DFT results

ordered InAs0.5P0.5 (P4/mmm), 3 + 3 superlattice; HSE (remark: doubtful: it includes the strain energy of another functional's geometry); ΔHf -0.04 eV per atom
Y2Rh3PtSi4 (P-4m2); r²SCAN; number of electrons in occupied 3p states per Si atom 2.8; DOS-weighted average of E − EF over occupied Si 3p states -3.92 eV
Ga6Ge5 (R-3c); r²SCAN; number of electrons in occupied 4p states per Ge atom 2.8; DOS-weighted average of E − EF over occupied Ge 4p states -3.13 eV
RbGeVTe3 (P21/m); r2SCAN+rVV10; b-axis hole mass mh,b 0.39 m_0; hole effective mass along the c axis 1.3 m_0; hole effective mass perpendicular to the bc plane 29 m_0
Gd5O4(TeO3)2I3 (C2/m); r²SCAN; Gd spin moment magnitude (with SOC) 6.82 Bohr magnetons
Sr2IrH5 (I4mm), +3.6% uniaxial strain along [001]; mBEEF; strain energy per atom 4.547 meV atom⁻¹; uniaxial stress (tension positive) 3.057 GPa
TbNiAl2 (Cmcm), (001) surface, ending in Al over TbNi; r²SCAN; surface formation energy 1.84 J/m²
TaTiNb4Si4 (P4/m); SevenNet-0 (machine-learned potential); frequency of the lowest Γ-point optical mode (negative values denote imaginary frequencies) 68.57 cm^-1